First-principles data

Within DFT-PBEsol, IrRh [P4/mmm] is found to have a conventional cell volume (2 atoms) of 27.52 Å³.

Within DFT (r2SCAN), MgAl<sub>2</sub>Te<sub>4</sub> [P-42m] is found to have a conventional cell volume (7 atoms) of 228.6 Å³ and a volume per atom of 32.66 Å³.